[DFT-PBEsol] BrHORb₂ in P2₁/m, #11, uniaxially strained by +1% along [001], zero transverse strain (remark: without LO-TO splitting): highest zone-center phonon frequency = 3640 cm-1
[r²SCAN+rVV10] A15 W(110) on a Sc₂O₃(110) substrate (remark: this method failed a lab check: work of separation): work of separation = 2.41 J/m²
[DFT-r2SCAN] Au₃SrZn₂ in P6/mmm, #191: unscreened plasma energy of free electrons = 6.85 eV, least unscreened plasma energy over polarisations = 5.44 eV, plasmonic quality −ε1/ε2 at 633 nm = 2.3, sunlight absorbed by an opaque piece = 21 %, daylight through a 10 nm film = 50 %, width of hyperbolic range = 0.00 eV
[DFT-r2SCAN] Bi₆CaS₄ in P-3m1, #164: density = 7.09 g/cm³, energy above competing phases = 46 meV/atom, cohesive energy = 3.10 eV/atom, states at Fermi level = 0.11 per eV per atom
[DFT-r2SCAN] BaMg2Tl2 in I4/mmm: states at the Fermi level = 0.45 per eV per atom
[DFT-PBEsol] CoIrRu in I4mm, #107, neutral cobalt-on-ruthenium antisite defect, 27-atom supercell, elemental reference states: formation energy = 0.18 eV
[DFT-r2SCAN] Co₆CuPt₁₂ in R-3, #148: states at the Fermi level = 0.77 per eV per atom
[B3LYP] pyrite-type MnSe₂ in Pa-3, #205: formation energy = -0.69 eV/atom; vs measured: formation enthalpy = -180.5 kJ/mol (single crystal, 298.15 K, recalculated from 630-760 K with estimated heat capacity, emf)
[DFT-r2SCAN] Pt₂Se₃Tl in P-3m1, #164, Pt 4f core-level photoemission, reference: platinum, in space group 225: binding energy from the valence band top = 72.03 eV, binding energy shift = 0.96 eV, initial state part of the shift = -0.05 eV, screening part of the shift = 1.02 eV
[DFT-r2SCAN] Sn3Ni on amorphous ZrO2 (remark: a learned potential made the glass; this method failed a lab check: effective work function on HfO₂): effective work function = 4.288 eV
[DFT-r2SCAN] YCu3O2(SeO3)2Cl in Pmmn: rms displacement along one axis at 298 K (Y) = 0.077 Å, rms displacement along one axis at 298 K (Cu) = 0.104 Å, rms displacement along one axis at 298 K (Se) = 0.082 Å, rms displacement along one axis at 298 K (Cl) = 0.211 Å, rms displacement along one axis at 298 K (O) = 0.104 Å
[DFT-r2SCAN] BCu₂Pt₆ in Fm-3m, #225: bulk modulus = 228 GPa
[r²SCAN+rVV10 with HSE06 band edges] Ruddlesden-Popper CdCl₄Rb₂, hydrogen interstitial, under the most favorable growth conditions for the defect: formation energy with Fermi level in mid gap = 1.37 eV
[DFT-r2SCAN] Cs2YMg3F12 in R-3m: states at the Fermi level per eV per atom of its element (Y 4d) = 0.009, states at the Fermi level per eV per atom of its element (F 2p) = 0.75
[HSE06 + SOC] Ca2ZnBi2 in Cmc21: undoped conductivity over relaxation time (300 K) = 4.6 ×10¹⁸ per Ω m s, undoped conductivity over relaxation time (600 K) = 6.1 ×10¹⁸ per Ω m s, undoped conductivity over relaxation time (900 K) = 8.3 ×10¹⁸ per Ω m s
[DSH] Fr4ZnP2 in R-3m: calculated band gap = 1.47 eV
[PET-MAD-S 1.6 (machine-learned potential)] MoP₂V in P3m1, #156: formation energy = -0.79 eV/atom
[DFT-r2SCAN] Ni2In-type CaF₂ in P6₃/mmc, #194: hole mass (in the ab plane) = 9.2 m_e, hole mass (along c) = 1.1 m_e
[DFT-r2SCAN] Au₂Pd₃Sn in Cmmm, #65: unscreened plasma energy of free electrons = 5.38 eV, least unscreened plasma energy over polarisations = 4.74 eV, plasmonic quality −ε1/ε2 at 633 nm = 0.51, sunlight absorbed by an opaque piece = 36 %, daylight through a 10 nm film = 32 %, width of hyperbolic range = 0.00 eV
[r²SCAN+rVV10] SrPbSn2Br8 in P2/m: volume = 35.6 Å³/atom
[r²SCAN shifted to the HSE06 gap + SOC] CaO₁₂Rb₄U₃ in Im-3m, #229: onset of direct absorption at 10 per μm = 4.16 eV, direct absorption at 589 nm = 0.00 per μm, efficiency of an ideal solar cell 0.5 μm thick by direct absorption = 1.2 %
[DFT-r2SCAN] half-Heusler IrSbZr: nearest neighbours (Ir–Sb) = 2.74 Å, nearest neighbours (Zr–Ir) = 2.74 Å
[PBEsol+DMFT] ferroelectric LiNbO₃ in R3c, #161, biaxially strained by -2% in the (0001) plane: largest lasting moment of a d shell in the paramagnet = 0.000 μB, largest instantaneous moment of a d shell = 1.359 μB
[r²SCAN+rVV10 with HSE06 band edges] LaAsTe(100)/CuGaSe₂(110) heterointerface: valence offset (film less substrate) = 0.958 eV, conduction offset (film less substrate) = 0.0497 eV
[DFT-r2SCAN] Mg₂O₆SbV in R3, #146: mean on site force constant (Mg) = 174 N/m, mean on site force constant (V) = 296 N/m, mean on site force constant (Sb) = 572 N/m, mean on site force constant (O) = 217 N/m
[DFT-HSE06] INTh in P4/nmm, #129, sulfur atom occupying a nitrogen lattice site (remark: further charges may be stable): transition level above valence band (+1/0) = 3.67 eV, transition level below conduction band (+1/0) = 0.04 eV
[DFT-r2SCAN] Sc2Ni3Al9 in C2/c: plasma frequency = 1.73 eV, rms Fermi velocity = 2.01 ×10⁵ m/s, resistivity times mean free path = 35.8 ×10⁻¹⁶ Ω m², lowest plasma frequency = 1.56 eV, highest plasma frequency = 1.89 eV, resistivity times mean free path along best axis = 30.3 ×10⁻¹⁶ Ω m²
[r²SCAN+U] RbWO(P2O7) in P21/c: isochoric specific heat at 298 K = 0.436 J/(g K)
[r²SCAN+rVV10] La₂Rb₃S₆Y in C2/m, #12: calculated least direct gap = 3.01 eV
[DFT-r2SCAN] Bi₂CaMn₂ in P-3m1, #164: density = 6.69 g/cm³, energy above competing phases = -12 meV/atom, cohesive energy = 3.04 eV/atom
[HSE06 + SOC] GaSe₂ in P-1, #2: undoped Seebeck coefficient with scattering by density of states (900 K) = -738 μV/K
[DFT-r2SCAN] Cu₄Ga₂TiZn in P4/mmm, #123: width of hyperbolic range = 0.00 eV, mean interband ε2 from 800 to 2500 nm = 36